- Hf3Te2 (#139): r²SCAN+rVV10 magnetic moment 0.00 μB/formula unit
- Zr3Fe3SnSi5 (#71): DFT-PBE total magnetic moment 0.00 μB per formula unit
- Sc4Ge4NO2F27 (P1): r²SCAN+rVV10 total magnetic moment per formula unit 0.00 μB
- Ac3HfAs5 (#193): DFT-PBEsol total magnetic moment 0.00 μB per formula unit
- CaMg2AsP (#11): DFT (r2SCAN) net magnetic moment 0.00 μB/formula unit
- MnNi2Zn4 (#166): DFT (r2SCAN) (remark: another spin order may be lower) total magnetic moment 4.43 μB per formula unit
- Ni4Ti4Ge7 (#139): DFT-PBE total magnetic moment 0.00 μB per formula unit
- CaY2HfSe6 (Fdd2): r²SCAN+rVV10 total magnetic moment 0.00 μB per formula unit
- Zr5Sb3S (#193): DFT (r2SCAN) total magnetization per formula unit 0.00 μB
- RbCr3F9 (#191): r²SCAN+U net magnetic moment 10.00 μB/formula unit
- PdP2 (C2/c): DFT (r2SCAN) net magnetic moment 0.00 μB per formula unit
- Mn2Co3In (#65): optPBE-vdW (remark: another spin order may be lower) total magnetic moment 8.17 μB per formula unit
- LuYMn4 (I-4m2): DFT-PBEsol net magnetic moment 0.00 μB/formula unit
- NiPd5 (#189): DFT (r2SCAN) (remark: doubtful: two programs disagree under PBEsol) total spin moment per formula unit 2.73 μB
- MnFe2CoNi2 (#99): DFT (r2SCAN) (remark: another spin order may be lower) magnetic moment 11.5 μB/formula unit
- Dy2CuGa (#123): LDA+U (remark: not the ground state) magnetic moment 10.40 μB/formula unit